At the r²SCAN level, RbRhSe2 (R-3m) shows a minimum Rh–Se interatomic distance of 2.54 Å and a minimum Rb–Se interatomic distance of 3.36 Å. According to r²SCAN+rVV10, BiCoLa2Y (P4/mmm, No. 123) has a minimum La–Co interatomic distance of 2.53 Å, a minimum Y–Co interatomic distance of 2.77 Å and a minimum Y–Bi interatomic distance of 3.58 Å. At the r²SCAN level, Cu2La5Pt (I4/mcm, No. 140) shows a minimum Cu–Cu interatomic distance of 2.41 Å, a minimum La–Cu interatomic distance of 2.95 Å and a minimum La–Pt interatomic distance of 3.17 Å. According to r²SCAN+rVV10, C12H8Cu2N4S3 (P2/c) has a minimum C–H interatomic distance of 1.08 Å, a minimum C–N interatomic distance of 1.17 Å, a minimum C–C interatomic distance of 1.38 Å, a minimum C–S interatomic distance of 1.64 Å and a minimum Cu–N interatomic distance of 1.89 Å.